First-principles data

At the r2SCAN level, TcRe2Si2 [I4/mmm] shows a net magnetic moment of 0.00 μB/formula unit. At the r2SCAN level, Nb25Ba4O40 [P2/m] shows a net magnetic moment of 0.00 μB per formula unit. According to r2SCAN, LaPd2F8 [C2/m] has a magnetic moment of 0.00 μB per formula unit. At the r2SCAN+rVV10 level, PbAl2Mg2C2 [P-3m1] shows a net magnetic moment of 0.00 μB/formula unit.